{"compound": "CdCu2GeTe3S", "space_group": "Cm", "system": "holes", "method": "r²SCAN with spin–orbit coupling", "remark": "The undoped crystal's own electrons and holes change the coefficient by 10 μV/K or more up to 10¹⁸ per cm³ at 300 K, up to 10¹⁹ at 600 K and up to 10²⁰ at 900 K, and the second set's often at heavier doping and lower temperature too. Those values, of which some even have their sign reversed, hang on the gap, and on giving electrons and holes the same relaxation time. r2SCAN usually makes a gap too narrow. HSE06 gives these bands a gap of 0.66 eV", "maximum PF/τ at room temperature with a Seebeck coefficient of at least 100 μV/K in magnitude [×10¹⁰ W/(m K² s)]": 4.1, "maximum PF/τ at 600 K with a Seebeck coefficient of at least 100 μV/K in magnitude [×10¹⁰ W/(m K² s)]": 24}
{"compound": "MoRuNi2", "space_group": "I-4m2", "method": "HSE06", "calculated band gap Eg [eV]": 0.00}
{"compound": "GaAl3N4", "space_group": "Pm", "method": "r²SCAN", "Raman shift of the strongest line [1/cm]": 592, "percentage share of the strongest Raman line in the spectrum's area": 14, "scattering efficiency of the strongest Raman line [×10⁻⁹ per cm per sr]": 19, "Raman efficiency (total) [×10⁻⁹ per cm per sr]": 130, "directionally averaged high-frequency permittivity": 4.47}
{"compound": "RbPa2S5", "space_group": "Immm", "method": "r²SCAN+rVV10", "magnetization [T]": 0.058, "spin polarisation at the Fermi level [%]": 100}
{"compound": "CuPS4", "space_group": "C2/c", "method": "r²SCAN+rVV10 and r²SCAN", "position of the strongest infrared absorption band [1/cm]": 598, "intensity of the strongest IR band [km/mol]": 1009, "total infrared intensity [km/mol]": 1871, "max. polar LO freq. [1/cm]": 631}
{"compound": "CdGe2O5", "space_group": "P-1", "method": "r²SCAN with spin–orbit coupling", "spin splitting of the valence band [meV]": 0.00, "linear spin-splitting coefficient for holes [eV Å]": 0.00, "energy separation of the spin-split conduction bands [meV]": 0.00, "spin-splitting coefficient αCB [eV Å]": 0.00}
{"compound": "VInSe3", "space_group": "P21/m", "method": "r²SCAN", "hole eff. mass (b direction) [m₀]": 1.8, "effective mass of holes at an angle of 11° to [101] [m₀]": 9.7, "effective mass of holes at an angle of 5° to [10−1] [m₀]": 21}
{"compound": "AuLa4Br5", "space_group": "C2/m", "method": "r²SCAN+rVV10", "average QTAIM atomic volume of La [Å^3]": 24.5, "average QTAIM atomic volume of Au [Å^3]": 38.4, "average QTAIM atomic volume of Br [Å^3]": 38.7}
{"compound": "TaSe2", "space_group": "R-3m", "method": "r²SCAN+rVV10", "real dielectric function ε1(633 nm)": -0.80, "Im(ε) at 633 nm": 4.1}
{"compound": "AuAs2F12", "space_group": "P-1", "method": "r²SCAN+rVV10", "elastic constant C24 [GPa]": 3.3, "elastic constant C25 [GPa]": -1.2, "elastic constant C26 [GPa]": 1.5, "elastic constant C34 [GPa]": 5.1, "elastic constant C35 [GPa]": -2.7, "elastic constant C36 [GPa]": -4.0}
{"compound": "AlCr2C", "space_group": "R-3m", "method": "r²SCAN", "remark": "without LO-TO splitting", "highest optical phonon frequency at Γ [1/cm]": 704}
{"compound": "Cd3Se2S", "space_group": "Pm", "method": "PBEsol", "average electron effective mass [m₀]": 0.07}
{"compound": "AlRu3Si2", "space_group": "P4/mmm", "method": "r²SCAN", "elastic constant C11 [GPa]": 510, "elastic constant C12 [GPa]": 142, "elastic constant C13 [GPa]": 139, "elastic constant C33 [GPa]": 478, "elastic constant C44 [GPa]": 82.0, "elastic constant C66 [GPa]": 109}
{"compound": "MoCa2O4", "space_group": "Pbca", "system": "at 600 K", "method": "r²SCAN+U", "force from third-order IFCs as % of that from second-order IFCs at classical thermal displacements": 23, "four-phonon scattering as a percentage of all scattering of heat-carrying phonons": 9, "coherence contribution to lattice thermal conductivity in percent": 26}
{"compound": "Al10Fe2Ce", "space_group": "Cmcm", "method": "r²SCAN", "average Ce Bader charge [e]": 1.21, "average Fe Bader charge [e]": -3.07, "average Al Bader charge [e]": 0.49}
{"compound": "PtFe2V", "space_group": "P4/mmm", "method": "r²SCAN with spin–orbit coupling", "orbital contribution to the Pt magnetic moment with spins oriented along the c axis [μ_B]": 0.040, "orbital magnetic moment of platinum with spins along the a axis [μ_B]": 0.037}